DFT results

## C7H13Cl2N3OPt [P-1]
r2SCAN+rVV10 results
ΔE(VB1–VB2): 0.01 eV

## SrSi<sub>2</sub>S<sub>5</sub> [I-42d, No. 122]
DFT-r2SCAN results
formation energy from the elements: -1.23 eV per atom

## Ag<sub>3</sub>Ti<sub>4</sub> [I4/mmm, No. 139]
DFT-r2SCAN results
ε″ (interband, 3 eV): 11
ε″ (interband, 5 eV): 5.4

## chalcopyrite ZnSiSb<sub>2</sub>
r2SCAN+rVV10 and r2SCAN results
maximum TSM electromechanical coupling k²: 0.1 %
highest e<sub>31</sub>,f under substrate clamping: 0.11 C/m²
maximum harvesting FOM (e<sub>31</sub>,f)²/(ε_0ε_r): 0.1 GPa

## Nb2Sb2S7 [Imm2]
r2SCAN+rVV10 shifted to the HSE06 gap results
refractive index extrapolated to infinite wavelength: 3.52
ion-clamped dielectric constant: 12.4
n(589 nm): 3.73
double refraction at long wavelengths: 0.582
birefringence Δn at 589 nm: 1.791
optical absorption edge at 1 μm⁻¹ (direct transitions only): 1.04 eV

## Nb<sub>2</sub>La<sub>5</sub>O<sub>12</sub> [C2/m, No. 12]
DFT-r2SCAN results
c-axis electron effective mass: 8.8 mₑ
conduction-band effective mass along b: 13 mₑ

## tetragonal CdSnP<sub>2</sub> (110)/tetragonal CuGaTe<sub>2</sub> (110) heterojunction
r2SCAN+rVV10 with dielectric-dependent hybrid r2SCAN band edges results
remark: not checked against measurements
VBO (CdSnP<sub>2</sub> relative to CuGaTe<sub>2</sub>): -0.64 eV
CBO (CdSnP<sub>2</sub> relative to CuGaTe<sub>2</sub>): -0.48 eV

## Ta2Nb3Ru [Cmmm], (010) surface, 6.8 Å film
DFT-PBEsol results
D(E) averaged from about 0.2 eV below to about 0.2 eV above E<sub>F</sub>: 1.114 states/eV per atom